| Compound | Space group | Method | Result |
|---|---|---|---|
| AuCsNa | #139 | r2SCAN meta-GGA | energy above the convex hull 15 meV per atom; E_coh 1.98 eV/atom; D(EF) 0.35 per eV per atom; bare electronic specific heat coefficient γ 2.49 mJ/(mol K²); mass per unit volume 5.14 g/cm³; ΔHf (incl. SOC) -0.233 eV/atom |
| Fe₈MnY₃ | #160 | r2SCAN meta-GGA | energy above the convex hull 91 meV per atom; E_coh 4.34 eV/atom; D(EF) 1.09 per eV per atom; bare electronic specific heat coefficient γ 31.0 mJ/(mol K²); mass per unit volume 6.74 g/cm³ |
| As₃Ca₂Ni₄Pt | #115 | r2SCAN meta-GGA | energy above the convex hull 83 meV per atom; E_coh 4.35 eV/atom; D(EF) 0.70 per eV per atom; bare electronic specific heat coefficient γ 16.4 mJ/(mol K²); mass per unit volume 7.56 g/cm³; ΔHf (incl. SOC) -0.641 eV/atom |
| InSn5 | Cmmm | r2SCAN meta-GGA | energy above the convex hull 199 meV per atom; E_coh 2.92 eV/atom; D(EF) 0.54 per eV per atom; bare electronic specific heat coefficient γ 7.62 mJ/(mol K²); mass per unit volume 7.24 g/cm³; ΔHf (incl. SOC) 0.204 eV/atom |